crystal	symmetry	method	volume of the conventional unit cell [Å³]	number of atoms in the cell
Rb<sub>2</sub>BaCl<sub>4</sub>	I-42d	GGA-PBE	913.9	28